DFT results

KGeH$_{2}$ in P1 / DFT (r2SCAN) / relative mass loss Δm/m$_{0}$ for the first H$_{2}$ release step 0.89 %